CY₅ in C2/m was studied in DFT (r2SCAN), where its cell volume V (24 atoms) equals 685.7 Å³.